DFT results

Mg15In4Sn in P4/mmm by r²SCAN => permittivity at 633 nm (ε1) -26, permittivity at 633 nm (ε2) 21
MoN in Pnma, (100) surface, ending in N over 2 Mo by r²SCAN => outer atoms move out from slab middle (N) -0.46 Å